Simulation summary

r²SCAN predicts that Cs₂RbAlH₆ [Fm-3m] has a highest NQR line (H) of 0.032 MHz. r²SCAN predicts that cubic Ba₂BiTaO₆ has a highest NQR line (O) of 0.301 MHz.